DFT results

Crystal; Space group; Theory; Remark; E_vac − E_VBM (semilocal DFT) [eV]; E_vac − E_CBM (semilocal DFT) [eV]
(001) tetragonal CsAl3Sb2Te2 surface; I-4m2, No. 119; r²SCAN+rVV10; -; 1.60; 0.18
(011) inverse perovskite Ba3SiO surface; -; r²SCAN+rVV10; from the mean of two faces 0.5 eV apart; 2.52; 2.10
(001) monoclinic Li2CdSnS4 surface; C2/m, No. 12; r²SCAN+rVV10; -; 6.41; 4.34